Calculated properties

We ran DFT (r2SCAN) on V2RuRh3 (space group P2/m) and found that its net moment is 0.00 μB per atom.